Crystal & Space group & System & Method & Remark & Atomic volume [Å^3/atom] \\
\hline
Ag1 Cd1 Cu1 Sn1 Te4 & #82 & - & r2SCAN0 & - & 32 \\
Ce2 Cs2 Hf1 Se6 & #12 & - & r2SCAN+rVV10 & - & 35 \\
Al3 Ru1 Zr2 & #166 & - & r2SCAN meta-GGA & - & 17 \\
Au11 In9 & #12 & - & r2SCAN meta-GGA & - & 21 \\
Co5 Si3 U1 & #123 & - & DFT (PBEsol) & - & 12 \\
Fe1 Ni2 & #71 & - & r2SCAN meta-GGA & - & 11 \\
Sc4As3Te & P63/mmc & - & r2SCAN meta-GGA & - & 22 \\
Pd2AuIn & P42/mmc & - & PET-OMat-S (machine-learned potential) & - & 17 \\
Co1 Ga1 Mg1 & #107 & - & DFT (PBEsol) & - & 14 \\
BiTiNbO6 & Pna21 & - & HSEsol & - & 12 \\
Ba3 Pt1 & #63 & - & r2SCAN+rVV10 & - & 43 \\
AgMnO2 & C2/m & +1% biaxial strain in the (100) plane & DFT (PBEsol) & not the ground state & 12 \\